{"compound": "Sr5Al5Sb", "space_group": "P-6m2", "method": "DFT (r2SCAN)", "average Bader volume per Sr atom [Å³]": 22.3, "average Bader volume per Al atom [Å³]": 28.8, "average Bader volume per Sb atom [Å³]": 61.5}
{"compound": "Ag1 Cu8 Se6", "space_group": "R-3, no. 148", "method": "DFT (r2SCAN)", "average Bader volume per Ag atom [Å³]": 18.4, "average Bader volume per Cu atom [Å³]": 12.8, "average Bader volume per Se atom [Å³]": 26.2}
{"compound": "Au8 Sb1", "space_group": "I4/mmm, no. 139", "method": "DFT (r2SCAN)", "average Bader volume per Au atom [Å³]": 18.3, "average Bader volume per Sb atom [Å³]": 18.8}
{"compound": "B3 Cl1 La2", "space_group": "P-6m2, no. 187", "method": "DFT (r2SCAN)", "average Bader volume per La atom [Å³]": 23.9, "average Bader volume per B atom [Å³]": 10.9, "average Bader volume per Cl atom [Å³]": 28.4}
{"compound": "Cs2 Cu2 S4 U1", "space_group": "C2/m, no. 12", "method": "r²SCAN+rVV10", "average Bader volume per Cs atom [Å³]": 34.1, "average Bader volume per Cu atom [Å³]": 13.2, "average Bader volume per U atom [Å³]": 19.4, "average Bader volume per S atom [Å³]": 26.9}
{"compound": "Al1 Ga2 Sc8", "space_group": "Immm, no. 71", "method": "DFT (r2SCAN)", "average Bader volume per Sc atom [Å³]": 15.9, "average Bader volume per Ga atom [Å³]": 36.5, "average Bader volume per Al atom [Å³]": 38.1}
{"compound": "Ba(OH)Br·2H2O", "space_group": "P4/nmm", "method": "r²SCAN+rVV10", "average Bader volume per Ba atom [Å³]": 25.2, "average Bader volume per O atom [Å³]": 16.2, "average Bader volume per H atom [Å³]": 1.8, "average Bader volume per Br atom [Å³]": 37.2}
{"compound": "Mn1 Ni14 Sb1", "space_group": "P4/mmm, no. 123", "method": "DFT (r2SCAN)", "average Bader volume per Mn atom [Å³]": 10.3, "average Bader volume per Ni atom [Å³]": 11.0, "average Bader volume per Sb atom [Å³]": 15.5}
{"compound": "MgRh2Zn6", "space_group": "C2/m", "method": "DFT (r2SCAN)", "average Bader volume per Mg atom [Å³]": 5.2, "average Bader volume per Rh atom [Å³]": 19.3, "average Bader volume per Zn atom [Å³]": 13.7}
{"compound": "LaRhH4", "space_group": "Immm", "method": "DFT (r2SCAN)", "average Bader volume per La atom [Å³]": 20.1, "average Bader volume per Rh atom [Å³]": 20.8, "average Bader volume per H atom [Å³]": 6.3}
{"compound": "Al1 F5 K2", "space_group": "P4/mmm, no. 123", "method": "DFT (r2SCAN)", "average Bader volume per K atom [Å³]": 19.0, "average Bader volume per Al atom [Å³]": 3.0, "average Bader volume per F atom [Å³]": 15.0}
{"compound": "Cu1 La6 Pd1", "space_group": "I4/mmm, no. 139", "method": "DFT (r2SCAN)", "average Bader volume per La atom [Å³]": 32.2, "average Bader volume per Pd atom [Å³]": 30.6, "average Bader volume per Cu atom [Å³]": 26.0}
{"compound": "Au1 Ca2", "space_group": "Pnma, no. 62", "method": "DFT (r2SCAN)", "average Bader volume per Ca atom [Å³]": 16.9, "average Bader volume per Au atom [Å³]": 52.2}
{"compound": "As2 Ba1 Sr1", "space_group": "P-62m, no. 189", "method": "r²SCAN+rVV10", "average Bader volume per Ba atom [Å³]": 29.1, "average Bader volume per Sr atom [Å³]": 22.6, "average Bader volume per As atom [Å³]": 40.7}
{"compound": "MnSe", "space_group": "P4/nmm", "method": "r²SCAN+rVV10", "average Bader volume per Mn atom [Å³]": 14.0, "average Bader volume per Se atom [Å³]": 32.3}
{"compound": "As4 Ca2 Rh3", "space_group": "Fmmm, no. 69", "method": "DFT (r2SCAN)", "average Bader volume per Ca atom [Å³]": 13.9, "average Bader volume per Rh atom [Å³]": 18.7, "average Bader volume per As atom [Å³]": 22.6}
{"compound": "Ge2 Mg1 Mn1 O6", "space_group": "P2_1/c, no. 14", "method": "r²SCAN+U", "average Bader volume per Mg atom [Å³]": 4.9, "average Bader volume per Mn atom [Å³]": 9.7, "average Bader volume per Ge atom [Å³]": 7.9, "average Bader volume per O atom [Å³]": 14.7}
{"compound": "Au1 Ba1 In5", "space_group": "P4/mmm, no. 123", "method": "DFT (r2SCAN)", "average Bader volume per Ba atom [Å³]": 25.7, "average Bader volume per Au atom [Å³]": 27.1, "average Bader volume per In atom [Å³]": 27.9}
{"compound": "Mg1 Pd2 Zn3", "space_group": "C2/c, no. 15", "method": "DFT (r2SCAN)", "average Bader volume per Mg atom [Å³]": 5.4, "average Bader volume per Pd atom [Å³]": 20.3, "average Bader volume per Zn atom [Å³]": 13.7}
{"compound": "LaNi3Al2", "space_group": "P6/mmm", "method": "DFT (r2SCAN)", "average Bader volume per La atom [Å³]": 20.9, "average Bader volume per Ni atom [Å³]": 18.9, "average Bader volume per Al atom [Å³]": 8.1}
{"compound": "YMnS3", "space_group": "Pnma", "method": "DFT (r2SCAN)", "average Bader volume per Y atom [Å³]": 14.3, "average Bader volume per Mn atom [Å³]": 9.9, "average Bader volume per S atom [Å³]": 22.9}
{"compound": "Ag1 Au1 Zn5", "space_group": "Imma, no. 74", "method": "DFT (r2SCAN)", "average Bader volume per Ag atom [Å³]": 19.6, "average Bader volume per Au atom [Å³]": 20.9, "average Bader volume per Zn atom [Å³]": 14.3}
{"compound": "Ti2IrN", "space_group": "R-3m", "method": "DFT (r2SCAN)", "average Bader volume per Ti atom [Å³]": 8.7, "average Bader volume per Ir atom [Å³]": 21.2, "average Bader volume per N atom [Å³]": 10.7}
{"compound": "Co1 Sn1", "space_group": "C2/m, no. 12", "method": "DFT (r2SCAN)", "average Bader volume per Co atom [Å³]": 13.3, "average Bader volume per Sn atom [Å³]": 19.7}